DFT results

hexagonal Ag1 Ge1 Sb1 (space group P63mc) | DFT (r2SCAN) | volume of the conventional unit cell 141.0 Å³ | number of atoms in the cell 6
monoclinic S5 Sr1 Zn4 (space group C2/m) | DFT (r2SCAN) | cell volume V 377.0 Å³ | number of atoms in the cell 20 | volume per atom 18.85 Å³
Co4Pt3Pd2Ni (space group P4/mmm) | EAM (force field) | volume of the unit cell (Z = 1) 129.1 Å³
calcite calcium carbonate (space group R-3c) | DFT-PBE | conventional cell volume (hexagonal axes) 379.1 Å³ | number of formula units Z 6
trigonal N1 Nb1 Ta1 (space group P-3m1) | OFR2 | unit cell volume (6 atoms) 80.37 Å³
Nb2CuGa3 (space group Cmcm) | DFT (r2SCAN) | unit-cell volume (Z = 4) 355.2 Å³
CuBi (space group R-3m) | DFT (r2SCAN) | unit cell volume (hexagonal axes) 129.7 Å³ | number of atoms in the cell 6 | volume per atom 21.61 Å³
Sr2HfGeO6 (space group I4122) | DFT (r2SCAN) | conventional cell volume (160 atoms) 1982 Å³ | volume per atom 12.39 Å³
triclinic C7H14Cl2N6OS2 (space group P-1) | r2SCAN+rVV10 | unit cell volume 670.1 Å³ | number of formula units Z 2 | volume per atom 10.47 Å³
cubic Co1 Mo1 (space group Pm-3m) | MACE-MPA-0 (machine-learned potential) (remark: not the ground state) | volume of the conventional unit cell (2 atoms) 26.50 Å³
tetragonal Al8 Sn1 (space group I4/mmm) | PET-MAD-S 1.6 (machine-learned potential) | unit cell volume (Z = 2) 308.4 Å³
Li3Ag (space group Pmmn) | DFT (r2SCAN) | volume of the unit cell (Z = 2) 134.2 Å³
trigonal Ge2 Sn1 Te3 (space group P3m1) | DFT (r2SCAN) | volume of the conventional unit cell (Z = 1) 177.5 Å³
trigonal C2 P2 Ti1 V3 (space group P3m1) | optPBE-vdW | cell volume 92.88 Å³ | number of atoms in the cell 8
Pt2Ni2GeSi (space group P4mm) | DFT-PBEsol | conventional cell volume 77.83 Å³ | number of formula units Z 1
Sr6O3N2 (space group C2/m) | DFT-PBE | unit cell volume (22 atoms) 458.7 Å³